Simulation summary

Within r2SCAN, orthorhombic Ba₂Mg in Pnma is found to have a Ba–Mg nearest-neighbor distance of 3.78 Å.
Mg4CdS5 in I-4m2 (at 300 K) was studied in r2SCAN, where its v_median of heat carriers along the axis of smallest κ equals 2.7 km/s and its median relaxation time of heat-carrying phonons along the lowest-κ direction equals 130 ps.
Within PET-OMat-S (machine-learned potential), orthorhombic Y₂Ni₂In in Immm is found to have a lowest zone-centre optic mode frequency (negative when imaginary) of 96.61 1/cm.
Within rVV10, a nanosheet of rhombohedral Ga₂SnI₆ in R3 (1-layer) is found to have a cleavage energy Ecl of 0.25 J/m2.
Within r2SCAN with HSE06 band edges, lithium substituting for zinc in monoclinic zinc oxysulfate in P2₁/m (Wyckoff 2e, fractional coordinates (0.37, 0.25, 0.26), defect formation energy minimized over allowed chemical potentials) (remark: further charges may be stable) is found to have an E_form (EF at midgap) of 0.12 eV.
monoclinic Pd₃SbAs in C2/m was studied in r2SCAN, where its D(EF) with spin-orbit interaction equals 0.33 per eV per atom.
Within r2SCAN+rVV10, orthorhombic Mg₄Se₃S in Pmn2₁ is found to have a mh* (∥ c) of 0.76 m₀, a hole effective mass along the a axis of 2.7 m₀ and a hole effective mass along the b axis of 3.3 m₀.
Cs2NbBr2Cl4 in I4/mmm was studied in HSE06, where its theoretical min. direct gap equals 1.40 eV.
A (100)-oriented surface of triclinic strontium diselenite in P1̄ (outermost layer O, subsurface O and 2 Se, from the bulk band edges) was studied in HSE06, where its E_vac − E_VBM equals 7.47 eV.
Within r2SCAN with HSE06 band edges, titanium substituting for gallium in gallium arsenide (under the most favorable growth conditions for the defect) is found to have an E_f(q = +1, EF = E_VBM) of 1.18 eV, an E_f(q = 0, EF = E_VBM) of 1.73 eV and an E_f(q = -1, EF = E_VBM) of 2.90 eV.
tetragonal SrLaZn₂ in P4/mmm was studied in r2SCAN, where its ε2^inter(0.5 eV) equals 51, its ε2^inter(0.75 eV) equals 48, its ε2^inter(1 eV) equals 34, its ε2^inter(1.25 eV) equals 21, its ε2^inter(1.5 eV) equals 21 and its ε2^inter(2 eV) equals 17.
Within r2SCAN, monoclinic SrAgAl in P2₁/c is found to have a small-sphere absorption in water over the 400–700 nm range of 29 μm²/μm³ and a small-sphere absorption in water over the 700–1350 nm range of 4.6 μm²/μm³.
Within r2SCAN+rVV10, monoclinic Nb₄P₂S₂₁ in C2 is found to have a ΔEf of -0.66 eV/atom.
Within r2SCAN+U, monoclinic LiCeI₃ in P2₁/m is found to have a site-projected magnetic moment of Ce of 1.45 μ_B.
orthorhombic Zr₃Rh₅ in Cmcm was studied in r2SCAN, where its elastic tensor component C11 equals 256 GPa, its elastic tensor component C12 equals 174 GPa, its elastic tensor component C13 equals 145 GPa, its elastic tensor component C22 equals 231 GPa, its elastic tensor component C23 equals 181 GPa and its elastic tensor component C33 equals 278 GPa.
monoclinic Sn₁₀SSeTe₈ in C2/m (fixed Pb₁₀SSeTe₈ cell) was studied in PBEsol, where its nearest-neighbor distance averaged over all atoms equals 3.081 Å and its avg. NN distance at the Sn site (6 neighbors) equals 3.178 Å.
Within r2SCAN, monoclinic gold(III) phosphate in C2/c (at a temperature of 300 K) is found to have a force from third-order IFCs as % of that from second-order IFCs at classical thermal displacements of 13, a % of heat-carrying phonon scattering from 4ph processes of 21 and a tunnelling contribution as a percentage of thermal conductivity of 2.
Within HSE06, KCoInCl6 in C2 is found to have a highest Co on-site moment magnitude within atom-centered spheres of 2.69 μ_B.
Be and Ti on each other's sites in TiBe12 in I4/mmm (charge: 0) was studied in r2SCAN, where its formation energy of a close antisite pair equals 3.97 eV.
Electrons in the conduction band of orthorhombic AgNbS₃ in Cmcm was studied in r2SCAN + spin-orbit coupling (remark: The undoped crystal's own electrons and holes change the coefficient by 10 μV/K or more up to 10²⁰ per cm³ at 300 K, up to 10²⁰ at 600 K and up to 10²⁰ at 900 K, and the second set's often at heavier doping and lower temperature too. Those values, of which some even have their sign reversed, hang on the overlap, and on giving electrons and holes the same relaxation time. r2SCAN can close a real gap. HSE06 gives these bands a gap of 0.29 eV), where its peak τ-scaled power factor σS²/τ at 300 K equals 3.2 ×10¹⁰ W/(m K² s), its peak τ-scaled power factor σS²/τ at 600 K equals 11 ×10¹⁰ W/(m K² s) and its peak τ-scaled power factor σS²/τ at 900 K equals 20 ×10¹⁰ W/(m K² s).
CaCdAsH in P63mc (on the lattice of CaCdPH) was studied in PBEsol+D3(BJ)-ATM, where its theoretical energy gap equals 0.87 eV.
Within r2SCAN+rVV10 with HSE06 band edges, 1L-PtTeS/1L-MoTeS is found to have an Ec(PtTeS) - Ec(MoTeS) of -0.432 eV.
Within r2SCAN, tetragonal CaCoZnGa₂ in P4/mmm is found to have a resistivity–mean free path product along the worst axis of 29.0 ×10⁻¹⁶ Ω m² and a transport spin polarization of 73 %.
Li3(TeO3)(OH) in P21/m was studied in r2SCAN+rVV10, where its elastic tensor component C46 equals 4.6 GPa.